Calculated properties

TlAg2MnCl6 (P1) / r2SCAN+U+rVV10 / magnetization 0.19 T / P(EF) 57 %
Cs6TaNbTe8 (P-43m) / HLE17 / calculated lowest direct band-gap energy E_dir 1.674 eV
YBi2WO8 (Cmmm) / r2SCAN / optical reflectivity R at 450 nm 25 % / optical reflectivity R at 550 nm 23 % / optical reflectivity R at 633 nm 22 % / optical reflectivity R at 650 nm 22 %
MnNi2Cu (P4/mmm) / r2SCAN / per-atom electron population of the occupied Mn(3d) states 5.7 / DOS-weighted average of E − EF over occupied Mn 3d states -2.68 eV / per-atom electron population of the occupied Ni(3d) states 8.9 / DOS-weighted average of E − EF over occupied Ni 3d states -1.76 eV / per-atom electron population of the occupied Cu(3d) states 9.7 / DOS-weighted average of E − EF over occupied Cu 3d states -3.20 eV
Ti4Nb2Mo (P-1) / r2SCAN / magnitude of CQ(Mo) 3.32 MHz / highest ν_NQR(Mo) 0.906 MHz
La8Co3Ir2 (C2/m) / r2SCAN / magnetic moment 0.00 μB/atom
melt-quenched amorphous hafnium lanthanum oxide (Hf0.54La0.46O1.77) / r2SCAN (remark: a learned potential made the glass) / DC dielectric constant 22.3
BaHgAsF (P4/nmm), (100) slab, 8.9 Å film / PBEsol / surface IP 3.49 eV
K2TlPaSe4 (P2/m) / r2SCAN+rVV10 / atomic volume 31.3 Å³/atom
Ca3Ge0.905Sn0.095O (Pm-3m), disordered solid solution / r2SCAN / mixing energy per atom (ΔE_mix) 0.9 meV atom⁻¹ / Ω (regular solution model) 0.052 eV per shared site / volumetric mass density 3.38 g/cc / relative volume deviation from Vegard's law 0.0 %
t-lanthanum vanadate / r2SCAN / C44 37.39 GPa / Voigt-Reuss-Hill Poisson ratio ν_VRH 0.361 / speed of sound (longitudinal, polycrystalline) 5.950 km/s / transverse elastic wave velocity in the polycrystal 2.773 km/s / ΘD (elastic) 375.3 K
V3MoCr4 (Pmmm) / r2SCAN / atomic volume 13.0 Å³/atom
LaFe2PN (Cmcm), Se_P defect, 1 in 6 / PBEsol (remark: doubtful: the cells may be in different spin or electronic states, so their differences needn't come from the stated change) / net spin magnetisation per cell 0.518 Bohr magnetons
Pd3Au2Ga2 (C2/m) / r2SCAN / elastic modulus c44 35.7 GPa / elastic modulus c55 20.7 GPa / elastic modulus c66 64.7 GPa / elastic modulus c15 7.4 GPa / elastic modulus c25 21.1 GPa / elastic modulus c35 20.0 GPa
SbAsSe4 (Cm) / r2SCAN+rVV10 / atomic volume 25.4 Å³/atom
Y4AlSiO8N (P2_1/c) / r2SCAN / nearest-neighbour bond length d(Si–O) 1.63 angstrom / nearest-neighbour bond length d(Si–N) 1.67 angstrom / nearest-neighbour bond length d(Al–O) 1.74 angstrom / nearest-neighbour bond length d(Y–O) 2.22 angstrom